| compound | space group | method | result |
|---|---|---|---|
| monoclinic TlNF | P2₁/c, no. 14 | r2SCAN+rVV10 | Vzz(Tl) -14.6 ×10²¹ V/m²; electric field gradient asymmetry η at the thallium nucleus 0.01; Vzz(N) -11.4 ×10²¹ V/m²; electric field gradient asymmetry η at the nitrogen nucleus 0.01; magnitude of CQ(N) 5.64 MHz; frequency of the uppermost N NQR line 4.24 MHz |
| orthorhombic Sn₂TiCuS₅ | Cmc2₁, no. 36 | r2SCAN+rVV10 | Vzz(Cu) -4.02 ×10²¹ V/m²; electric field gradient asymmetry η at the copper nucleus 0.83; magnitude of CQ(Cu) 21.4 MHz; frequency of the uppermost Cu NQR line 11.8 MHz; Vzz(Ti) 1.85 ×10²¹ V/m²; electric field gradient asymmetry η at the titanium nucleus 0.83 |